Computed values

At the r²SCAN level, intermetallic TiRhZn [Cmcm, orthorhombic] shows a unit-cell volume (12 atoms) of 178.1 Å³ and a volume per atom of 14.84 Å³.
According to GGA-PBE, the lithium lutetium platinum germanide LiLuPtGe [F-43m, cubic] has a unit-cell volume of 269.6 Å³ and a number of atoms in the cell of 16.